Simulation summary

Formula  Symmetry  Method  Energy spacing of the two uppermost valence bands [eV]
LuRbSTe2Zn  Cmcm, #63  r2SCAN+rVV10  0.00
AuBr5Rb2  I4mm, #107  r2SCAN+rVV10  0.00